Calculated properties

r2SCAN+rVV10 run on rhombohedral bismuth arsenide (BiAs) (R3m) finished: E_coh per atom = 2.85 eV atom⁻¹, density of states at the Fermi level = 0.02 per eV per atom, unenhanced Sommerfeld coefficient γ = 0.10 mJ/(mol K²), calculated density = 8.46 g/cm³